First-principles data

[MEAM (force field)] CsCl-type cobalt aluminide: volume of the unit cell = 23.37 Å³, number of formula units Z = 1
[MACE-MPA-0+D3(BJ) (machine-learned potential)] Sb2OSe2 [C2/m]: unit cell volume = 469.0 Å³, number of atoms in the cell = 20
[AM05] SrCaS2 [R-3m]: unit-cell volume (hexagonal axes, 12 atoms) = 298.1 Å³
[DFT-PBEsol] Cs2MgI3Br [Immm]: volume of the unit cell (Z = 2) = 584.3 Å³, volume per atom = 41.74 Å³
[r2SCAN+rVV10] K3Au3Bi2 [R-3m]: volume of the unit cell (hexagonal axes) = 721.0 Å³, number of atoms in the cell = 24, volume per atom = 30.04 Å³
[optB88-vdW] Li2CaI4 [Cmmm]: conventional cell volume (14 atoms) = 455.7 Å³
[DFT-HSE06] CsAu2Sb [P6222]: unit-cell volume = 558.1 Å³, number of formula units Z = 3
[SevenNet-l3i5 (machine-learned potential)] IrCo2 [P-6m2] (remark: not the ground state): unit cell volume = 74.07 Å³, number of atoms in the cell = 6
[DFT-HSE06] Ba2CuAlS4 [Fddd]: conventional cell volume (64 atoms) = 1585 Å³
[DFT-r2SCAN] PuFeAl4 [Pmma]: unit-cell volume (Z = 2) = 204.8 Å³
[DFT-r2SCAN] CaPtZnSi2 [I-4m2]: cell volume V = 172.3 Å³, number of atoms in the cell = 10
[MACE-MPA-0 (machine-learned potential)] La3Lu [Imm2]: unit cell volume = 280.4 Å³, number of formula units Z = 2, volume per atom = 35.05 Å³